DFT results

r2SCAN predicts that SrCuAu4In2 (space group R-3m) has a states at Fermi level with spin-orbit coupling of 0.34 per eV per atom. r2SCAN+rVV10 gives La4SnSbN (space group Cmcm) a states at Fermi level with spin-orbit coupling of 0.47 per eV per atom.